When WRu2Al in Fm-3m, #225 is calculated with DFT-PBEsol, the volume of the unit cell (Z = 4) is 224.0 Å³. When Mn5As4 in Cmc2_1, #36 is calculated with DFT-r2SCAN, the volume of the unit cell is 622.1 Å³ and the number of formula units Z is 4. When CaAg3In in I4mm, #107 is calculated with PET-OMAD-S (machine-learned potential), the volume of the unit cell is 219.2 Å³, the number of formula units Z is 2 and the volume per atom is 21.92 Å³. When Mo2FeB2 in P-6m2, #187 is calculated with DFT-r2SCAN, the volume of the unit cell (Z = 1) is 56.50 Å³. We ran DFT-r2SCAN on Ba2Mn2CoNiP4 in C222, #21 and found that its volume of the unit cell is 360.4 Å³, its number of atoms in the cell is 20 and its volume per atom is 18.02 Å³. We ran DFT-PBEsol on wurtzite MgS and found that its volume of the unit cell (4 atoms) is 90.13 Å³ and its volume per atom is 22.53 Å³. We ran DFT-r2SCAN on Sc5RuAu4 in P4/mmm and found that its volume of the unit cell (10 atoms) is 187.3 Å³. We ran PET-OMat-S (machine-learned potential) on GeSi4C in Imm2, #44 and found that its volume of the unit cell (12 atoms) is 207.5 Å³. When Rb2SrTaO3N in Pc, #7 is calculated with r2SCAN+rVV10, the volume of the unit cell (16 atoms) is 273.3 Å³ and the volume per atom is 17.08 Å³. When Na3BaLaO4 in Pm is calculated with DFT-r2SCAN, the volume of the unit cell is 154.0 Å³ and the number of atoms in the cell is 9. We ran DFT-PBE on Mn6Rh7Ga16 in Fm-3m, #225 and found that its volume of the unit cell is 1795 Å³ and its number of atoms in the cell is 116. When CaGeBr6 in Fm-3m, #225 is calculated with DFT-PBEsol, the volume of the unit cell is 1209 Å³ and the number of formula units Z is 4.